First-principles data

Q: What does MACE-MPA-0 (machine-learned potential) give for MgRuO3 (Pnma)?
A: The conventional cell volume (20 atoms) is 206.8 Å³.

Q: What does r2SCAN give for CoNiGa<sub>2</sub> (Fm-3m)?
A: The volume of the conventional unit cell is 191.0 Å³, the number of atoms in the cell is 16 and the volume per atom is 11.94 Å³.

Q: What does PET-OMat-S (machine-learned potential) give for AuInSSe (R3m)?
A: The volume of the unit cell (hexagonal axes, 12 atoms) is 257.1 Å³.

Task: estimate the PBE result for MnHfTiO<sub>5</sub> (Cmc2<sub>1</sub>).
Answer: unit-cell volume (Z = 4) 414.4 Å³ and volume per atom 12.95 Å³

Q: What does r2SCAN give for SrGa<sub>2</sub>SiN<sub>4</sub> (I-42m)?
A: The unit cell volume is 194.7 Å³ and the number of atoms in the cell is 16.

Task: estimate the r2SCAN+D4 result for SrCaO4 (P2/c).
Answer: unit-cell volume 164.7 Å³ and number of atoms in the cell 12

Task: estimate the r2SCAN result for HfTaFe (I4mm).
Answer: unit cell volume 99.90 Å³ and number of formula units Z 2

Task: estimate the r2SCAN result for Cs<sub>3</sub>SbO<sub>4</sub> (Pmmn).
Answer: volume of the unit cell 408.5 Å³, number of formula units Z 2 and volume per atom 25.53 Å³